DFT results

compound	symmetry	theory	result
sulvanite copper niobium sulfide	P-43m	r²SCAN	cell volume (Z = 1) 165.0 Å³
trigonal HfNS	P-3m1	r²SCAN	cell volume V (6 atoms) 93.00 Å³
orthorhombic C4NNb4Ta	Amm2	GGA-PBE	unit cell volume (20 atoms) 228.6 Å³
trigonal CNbTi	P3m1	GGA-PBE	unit cell volume (Z = 1) 40.72 Å³